DFT results

PBEsol run on Y3ZrO (Pm-3m) finished: formation energy = -1.15 eV atom⁻¹
r2SCAN with HSE06 band edges run on RbZn(HSeO3)2Cl (P2/c), F incorporated on the O sublattice, 4g site at (0.03, 0.22, 0.93) finished: ZPL energy for hole capture by the -1 charge state = 3.32 eV, structural relaxation energy after a defect of charge -1 captures a hole = 1.32 eV, mean phonon energy ħω for hole capture at q = -1 = 81 meV, classical activation energy for non-radiative capture of a hole by the defect with charge -1 = 0.76 eV, PL peak position for radiative hole capture by the -1 charge state = 2.00 eV, PL band width W(300 K) for hole capture by the -1 state = 0.80 eV
r2SCAN run on YHfAu4 (P4/mmm) finished: DOS at the Fermi level = 0.25 per eV per atom
r2SCAN with HSE06's opening run on SiO2(amorphous)/HfO2(largely crystalline) with a layer of PrO_x containing 3.6×10¹⁴ cations/cm² (remark: a learned potential made the glass; this method failed its lab check; 4f levels left out) finished: computed slab band gap = 5.024 eV
r2SCAN + SOC run on Cd(NH2)I (Pmma) finished: valence-band spin-splitting energy = 0.00 meV, spin-splitting coefficient α_VB = 0.00 eV Å, spin splitting of the conduction band = 0.00 meV, coefficient α of the linear-in-k spin splitting in the conduction band = 0.00 eV Å
r2SCAN run on Zr2NiPd3Al2 (P3m1) finished: resistivity × MFP, worst axis = 16.7 ×10⁻¹⁶ Ω m²
r2SCAN+rVV10 run on SrYO (C2/m) finished: average Bader charge of Sr = 0.41 e, average Bader charge of Y = 1.09 e, average Bader charge of O = -1.50 e
HSE06 run on rubidium hyperoxide (RbO2) (C2/c) finished: computed energy band gap = 0.00 eV
r2SCAN+U run on Co(SO4)2 (P1) finished: valence-band effective DOS at 300 K = 7.1e+20 cm⁻³, energy separation to the next valence band of the same spin = 0.06 eV, splitting between the highest spin-up and highest spin-down valence states = 0.11 eV
an optimally tuned hybrid with spin-orbit coupling run on Li2CdGeS4 (Pmn2_1) finished: computed energy band gap = 4.31 eV; vs lab value: optical gap 3.1 eV (diffuse-reflectance spectroscopy)
HSE06 run on Ge2Sn4Se5Te (P3m1) finished: computed minimum direct band gap = 0.523 eV
r2SCAN run on Y12Ni6Pb(110) surface (Im-3), Pb-terminated, with YNi beneath and, on the other side, YNi-terminated, with 2 Y beneath finished: mean surface excess energy per unit area = 1.15 J m-2, mean surface stress (f_xx + f_yy)/2 (tension positive) = 0.5 N/m
r2SCAN run on Tl2Cd2TeO6 (C2/m) finished: average Bader charge of Tl = 0.75 e, average Bader charge of Cd = 1.30 e, average Bader charge of Te = 3.31 e, average Bader charge of O = -1.24 e
r2SCAN with HSE06's shift run on a-AsSbSe (atomic ratio As:Sb:Se = 9:36:55) (remark: a learned potential made the glass) finished: refractive index (1550 nm) = 3.362
r2SCAN run on BaUPO2 (Cmcm) finished: net magnetization = 0.00 Bohr magnetons per atom
r2SCAN+rVV10 run on Ga0.244Al0.756Sb (F-43m), randomly substituted solid solution finished: V/N = 29.0 Å^3/atom